Computed values

According to r2SCAN+rVV10, Sr₂ScAg₃Sb₄ [P4̄m2] has an interband part of Im ε(ω) at a photon energy of 0.5 eV of 12, an interband part of Im ε(ω) at a photon energy of 0.75 eV of 4.9, an interband part of Im ε(ω) at a photon energy of 1 eV of 4.5, an interband part of Im ε(ω) at a photon energy of 1.25 eV of 5.4, an interband part of Im ε(ω) at a photon energy of 1.5 eV of 7.0 and an interband part of Im ε(ω) at a photon energy of 2 eV of 11.

At the r2SCAN+rVV10 level, AgSn2SbSe4 [P2/m] shows an interband part of Im ε(ω) at a photon energy of 3 eV of 17 and an interband part of Im ε(ω) at a photon energy of 5 eV of 4.9.

According to r2SCAN, La₈IrCu₂ [C2/m] has an interband part of Im ε(ω) at a photon energy of 0.5 eV of 80, an interband part of Im ε(ω) at a photon energy of 0.75 eV of 60, an interband part of Im ε(ω) at a photon energy of 1 eV of 50, an interband part of Im ε(ω) at a photon energy of 1.25 eV of 43, an interband part of Im ε(ω) at a photon energy of 1.5 eV of 35 and an interband part of Im ε(ω) at a photon energy of 2 eV of 22.

According to r2SCAN, MgZrZn₃ [Cmcm] has an interband part of Im ε(ω) at a photon energy of 0.5 eV of 76, an interband part of Im ε(ω) at a photon energy of 0.75 eV of 50, an interband part of Im ε(ω) at a photon energy of 1 eV of 39, an interband part of Im ε(ω) at a photon energy of 1.25 eV of 35, an interband part of Im ε(ω) at a photon energy of 1.5 eV of 27 and an interband part of Im ε(ω) at a photon energy of 2 eV of 22.

According to r2SCAN, LaIrGe [P2₁3] has an interband part of Im ε(ω) at a photon energy of 3 eV of 13 and an interband part of Im ε(ω) at a photon energy of 5 eV of 7.7.

According to r2SCAN, In₈Ga [I4/mmm] has an interband part of Im ε(ω) at a photon energy of 0.5 eV of 80, an interband part of Im ε(ω) at a photon energy of 0.75 eV of 38, an interband part of Im ε(ω) at a photon energy of 1 eV of 27, an interband part of Im ε(ω) at a photon energy of 1.25 eV of 29, an interband part of Im ε(ω) at a photon energy of 1.5 eV of 42 and an interband part of Im ε(ω) at a photon energy of 2 eV of 15.

At the r2SCAN level, Rb2Na(O2)4 [C2/m] shows an interband part of Im ε(ω) at a photon energy of 3 eV of 0.00 and an interband part of Im ε(ω) at a photon energy of 5 eV of 0.03.

At the r2SCAN level, LaPdCuAs₂ [I4̄m2] shows an interband part of Im ε(ω) at a photon energy of 3 eV of 12 and an interband part of Im ε(ω) at a photon energy of 5 eV of 9.0.